DFT results

Q: What does r2SCAN + SOC give for p-type carriers in tetragonal Sr2ScO3F (No. 129)?
A: The maximum S²σ/τ at 300 K is 9.0 ×10¹⁰ W/(m K² s), the maximum S²σ/τ at 600 K is 22 ×10¹⁰ W/(m K² s) and the maximum S²σ/τ at 900 K is 43 ×10¹⁰ W/(m K² s).